Calculated properties

Calculations on CaNaP in P4/nmm with PET-OMAD-S (machine-learned potential) yield a volume of the conventional unit cell (Z = 2) of 165.6 Å³.

Calculations on CsGe₂PtRb in P1̄ with r2SCAN+rVV10 yield a cell volume of 305.8 Å³, a number of atoms in the cell of 10 and a volume per atom of 30.58 Å³.

Calculations on Ge₃Ir₄ in Pnma with DFT (r2SCAN) yield a unit-cell volume (28 atoms) of 439.9 Å³.

With hybrid DFT (HSE06), we obtain for antifluorite magnesium germanide a unit cell volume of 259.6 Å³, a number of atoms in the cell of 12 and a volume per atom of 21.63 Å³.

Calculations on Co₁₂O₃₅Sr₁₈ in P1 with r2SCAN+U yield a volume of the unit cell (65 atoms) of 903.5 Å³.

With DFT (r2SCAN), we obtain for Ca3Lu2Ge3O12 in Ia-3d a cell volume V of 2058 Å³ and a number of formula units Z of 8.

Calculations on Bi₂BrISe₂ in Pm with r2SCAN+D3(BJ) yield a cell volume V of 204.2 Å³ and a number of formula units Z of 1.

Calculations on BNaO₅Te in C2/c with DFT (r2SCAN) yield a volume of the unit cell (Z = 4) of 325.4 Å³.

Calculations on As₂Cs₃I₉ in P3̄m1 with DFT (r2SCAN) yield a unit cell volume of 611.6 Å³, a number of formula units Z of 1 and a volume per atom of 43.69 Å³.

Calculations on Bi2GeO5 in Cmc21 with DFT (r2SCAN) yield a cell volume of 468.8 Å³, a number of formula units Z of 4 and a volume per atom of 14.65 Å³.

Calculations on Ir₃NbO₁₂Rb₂ in C2 with DFT (r2SCAN) yield a unit cell volume of 531.4 Å³, a number of formula units Z of 2 and a volume per atom of 14.76 Å³.

With r2SCAN+rVV10, we obtain for NbZr2CN2 in Imm2 a unit cell volume of 141.9 Å³, a number of atoms in the cell of 12 and a volume per atom of 11.83 Å³.

With mBEEF, we obtain for CN₃Nb₄ in Pmm2 a unit cell volume (Z = 1) of 86.57 Å³.

Calculations on LaPdAs in P63/mmc with DFT (PBEsol) yield a volume of the conventional unit cell (Z = 2) of 129.9 Å³.

Calculations on ReSnTe₄ in P3m1 with r2SCAN+rVV10 yield a cell volume V of 172.0 Å³ and a number of formula units Z of 1.

With hybrid DFT (HSE06), we obtain for cadmium pyrophosphate in C2/m a cell volume (Z = 2) of 276.7 Å³ and a volume per atom of 12.58 Å³.

Calculations on Al₄CuIr₃ in P4/mmm with MACE-MPA-0 (machine-learned potential) yield a conventional cell volume of 107.9 Å³ and a number of atoms in the cell of 8.

Calculations on Hg₂MgSe₂Te in Cm with DFT (r2SCAN) yield a unit cell volume of 364.5 Å³, a number of atoms in the cell of 12 and a volume per atom of 30.37 Å³.

Calculations on MgIn2Te2Se2 in P-3m1 with HSE06+D3 yield a unit cell volume of 204.8 Å³ and a number of formula units Z of 1.

With LAK, we obtain for HfSi₄TaTi₂ in Pmmm a cell volume of 126.8 Å³, a number of atoms in the cell of 8 and a volume per atom of 15.85 Å³.

With DFT (PBEsol), we obtain for Zr4W in P-1 a unit cell volume (5 atoms) of 103.3 Å³.

With DFT (PBEsol), we obtain for C54 TiSi2 in Fddd a volume of the conventional unit cell (24 atoms) of 332.9 Å³.

Calculations on olivine S₄Tm₂Zn with DFT (r2SCAN) yield a unit cell volume of 644.8 Å³, a number of atoms in the cell of 28 and a volume per atom of 23.03 Å³.

With PW91, we obtain for delafossite cuprous aluminate in R3̄m a cell volume V (hexagonal axes, 12 atoms) of 123.1 Å³.